Within MACE-MPA-0 (machine-learned potential), Rh$_{3}$CoAl$_{4}$ (space group P4/mmm) is found to have a volume of the unit cell of 104.6 Å³, a number of formula units Z of 1 and a volume per atom of 13.08 Å³.

Within r2SCAN, Sc2Au4ZnIn (space group R-3m) is found to have a volume of the unit cell (hexagonal axes, 24 atoms) of 439.0 Å³.

Within HSE06, Li$_{2}$GeSe$_{3}$ (space group Imm2) is found to have a volume of the unit cell (Z = 2) of 283.1 Å³ and a volume per atom of 23.59 Å³.

NaCu2AsTe4 (space group I-42m) was studied in HSE06, where its volume of the unit cell equals 477.0 Å³, its number of atoms in the cell equals 16 and its volume per atom equals 29.82 Å³.

NaRhIrP (space group Cmcm) was studied in PBEsol, where its volume of the unit cell (Z = 4) equals 265.6 Å³.

Within rev-vdW-DF2, Mn$_{3}$Si (space group Pm$\bar{3}$n) is found to have a volume of the unit cell (Z = 2) of 86.38 Å³.

Within PET-OMat-S (machine-learned potential), NiTeO (space group P4/nmm) (remark: doubtful: it relaxed to a cell whose proportions differ from the given one's by over 8%) is found to have a volume of the unit cell (Z = 2) of 115.0 Å³.

BaFeTeO$_{6}$ (space group P312) was studied in PBEsol+U, where its volume of the unit cell (Z = 1) equals 132.9 Å³.

Within PBEsol, Ti2NbAl9 (space group C2/m) is found to have a volume of the unit cell of 374.4 Å³ and a number of atoms in the cell of 24.

RbLiBa$_{2}$SCl$_{4}$ (space group I4/mcm) was studied in r2SCAN, where its volume of the unit cell (Z = 4) equals 1043 Å³.

Y$_{3}$Se$_{4}$ (space group Pm$\bar{3}$m) was studied in r²SCAN+rVV10, where its volume of the unit cell equals 184.5 Å³, its number of formula units Z equals 1 and its volume per atom equals 26.36 Å³.

Within r²SCAN+rVV10, UO$_{2}$F$_{2}$ (space group R$\bar{3}$m) is found to have a volume of the unit cell (hexagonal axes) of 229.8 Å³ and a number of atoms in the cell of 15.

Within PET-OMat-S (machine-learned potential), CaTiO$_{3}$ (space group Amm2) is found to have a volume of the unit cell of 120.3 Å³, a number of formula units Z of 2 and a volume per atom of 12.03 Å³.

Nb$_{2}$TiMoS$_{8}$ (space group Cm) was studied in MACE-MPA-0 (machine-learned potential), where its volume of the unit cell (Z = 2) equals 536.2 Å³ and its volume per atom equals 22.34 Å³.

Within r²SCAN+rVV10, HfZr2Rh3 (space group Cmcm) is found to have a volume of the unit cell of 424.1 Å³, a number of atoms in the cell of 24 and a volume per atom of 17.67 Å³.

Within SevenNet-0 (machine-learned potential), PdNi$_{2}$Si$_{2}$ (space group I4/mmm) is found to have a volume of the unit cell (10 atoms) of 129.9 Å³.

Within optPBE-vdW, Ag2ZnGeS3Te (space group Cm) is found to have a volume of the unit cell (Z = 2) of 390.2 Å³.

Within HSE06, SrMg$_{2}$Cu$_{2}$ (space group Fmmm) is found to have a volume of the unit cell (Z = 4) of 457.8 Å³ and a volume per atom of 22.89 Å³.

Co$_{6}$Pd$_{2}$Ni (space group C2/m) was studied in PBEsol, where its volume of the unit cell equals 205.6 Å³ and its number of formula units Z equals 2.

BAlNP (space group Pmm2) was studied in rSCAN, where its volume of the unit cell equals 44.32 Å³ and its number of atoms in the cell equals 4.

TaAgGa$_{2}$ (space group P4/mmm) was studied in AM05, where its volume of the unit cell equals 62.99 Å³, its number of atoms in the cell equals 4 and its volume per atom equals 15.75 Å³.

Within r2SCAN, Pt$_{2}$CdZn (space group P4/mmm) is found to have a volume of the unit cell of 62.64 Å³, a number of formula units Z of 1 and a volume per atom of 15.66 Å³.

Within LDA, MnTeF (space group P3m1) (remark: not the ground state) is found to have a volume of the unit cell of 54.08 Å³ and a number of formula units Z of 1.

Within PBEsol, GaP (space group P4$_{2}$/mnm) is found to have a volume of the unit cell of 169.7 Å³ and a number of formula units Z of 4.

Within TM, Li$_{2}$MgBr$_{4}$ (space group Cmmm) is found to have a volume of the unit cell of 316.1 Å³, a number of atoms in the cell of 14 and a volume per atom of 22.57 Å³.

Sr12Ga6Al (space group Im-3) was studied in r2SCAN, where its volume of the unit cell (38 atoms) equals 1404 Å³.

Within r2SCAN, Cr$_{5}$Se$_{8}$ (space group C2/m) is found to have a volume of the unit cell (26 atoms) of 596.7 Å³.

rhombohedral ZnIn2S4 (space group R3m) was studied in r²SCAN+rVV10, where its volume of the unit cell (hexagonal axes, Z = 3) equals 476.9 Å³.

Within PBEsol, Hf$_{3}$TaV$_{2}$ (space group P4mm) is found to have a volume of the unit cell of 107.8 Å³ and a number of formula units Z of 1.

Within r²SCAN+rVV10, Hf$_{2}$InO (space group R3m) is found to have a volume of the unit cell (hexagonal axes) of 197.6 Å³ and a number of atoms in the cell of 12.

Within PBEsol, Pb (space group I4$_{1}$/amd) is found to have a volume of the unit cell (4 atoms) of 124.6 Å³.

NaGa(TeO3)2 (space group Pbca) was studied in r2SCAN, where its volume of the unit cell (80 atoms) equals 1085 Å³.